First-principles data

At the r²SCAN level, LaIr4Sn6 (#121) shows an electric field gradient (EFG) V_zz at lanthanum nuclei of 19.5 ×10²¹ V/m², an electric field gradient asymmetry η at the lanthanum nucleus of 0.00, a magnitude of C_Q(La) of 97.3 MHz and a maximum lanthanum nuclear quadrupole resonance (NQR) frequency of 20.8 MHz.

According to MACE-MPA-0 (machine-learned potential), Ta5Pt3 (#65) has a volume of 16.8 Å^3/atom.

At the r2SCAN + spin-orbit coupling level, AgGaP2S6 (#5) shows an intrinsic carrier concentration at 900 K of 3.9e+16 per cm³.

According to HSE06 + spin-orbit coupling, electrons in Na2ThF6 (P321) has a thermoelectric power (TEP) at 600 K with doping of 1e+18 per cubic centimetre of -675 μV/K, a thermoelectric power (TEP) at 600 K with doping of 1e+19 per cubic centimetre of -477 μV/K, a thermoelectric power (TEP) at 600 K with doping of 1e+20 per cubic centimetre of -284 μV/K and a thermoelectric power (TEP) at 600 K with doping of 1e+21 per cubic centimetre of -115 μV/K.

At the r2SCAN+rVV10 level, K2PaUSe4 (P2/m) shows a DOS at E_F with SOC of 0.40 per eV per atom.

According to HSE06, Mn2FeSi (F-43m) (remark: not the ground state; doubtful) has a minimum optical phonon frequency ω_min at the Γ point (imaginary modes negative) of 158.5 cm-1.

According to r2SCAN+U+rVV10, K6Mn3Br14 (#143) has an energy above the ground-state hull of 53 meV atom⁻¹ and a mass per unit volume of 3.31 g/cc.

According to r2SCAN+rVV10, Rb3MgPa3S8 (#166) has a volume of 28.6 Å^3/atom.

According to r²SCAN, W2B2C (Imm2) has a DOS within ~0.4 eV of E_F of 0.371 states/eV per atom.

At the r2SCAN+rVV10 level, Si7C7H (#164) shows an energy of exfoliation of 20.5 meV/Å².

At the r2SCAN+rVV10 level, CrMo2Te4Se2 (#160) shows a second-order elastic constant C11 of 126 GPa, a second-order elastic constant C12 of 30.4 GPa, a second-order elastic constant C13 of 18.3 GPa, a second-order elastic constant C33 of 48.3 GPa, a second-order elastic constant C44 of 15.2 GPa and a second-order elastic constant C14 of 1.4 GPa.

According to r²SCAN, a (0001) slab of Pt4B (#166) (terminated by 2 Pt, with B beneath) has a surface energy of 1.36 J/m2.

At the r2SCAN+rVV10 level, Mg3In2Cl8 (C2/m) shows a volume of 26.9 Å^3/atom.

According to r²SCAN, Cs7Au5O2 (#71) has an energy above the ground-state hull of 0.0 meV atom⁻¹, an atomisation energy per atom of 2.67 eV per atom, a mass per unit volume of 6.44 g/cc and a formation energy per atom including spin-orbit coupling of -0.665 eV per atom.

At the r2SCAN + spin-orbit coupling level, electrons in HfGe2O6 (C2/c) shows a thermoelectric power (TEP) at 900 K with doping of 1e+18 per cubic centimetre of -572 μV/K, a thermoelectric power (TEP) at 900 K with doping of 1e+19 per cubic centimetre of -375 μV/K, a thermoelectric power (TEP) at 900 K with doping of 1e+20 per cubic centimetre of -191 μV/K and a thermoelectric power (TEP) at 900 K with doping of 1e+21 per cubic centimetre of -67 μV/K.

According to TPSS, AlGaTe3 (#44) (superlattice period 1 + 1) has a theoretical band gap of 1.07 eV.